First-principles data

Experiment gives NaGaO2 (β-NaFeO2 type, Pna21) a density of 3.91 g/cm³.
Q: What does HSE06 give for NaGaO2 (R-3m)?
A: The calculated direct band gap is 5.23 eV, the theoretical density is 5.06 g cm⁻³ and the formation energy with respect to competing phases is 50 meV/atom.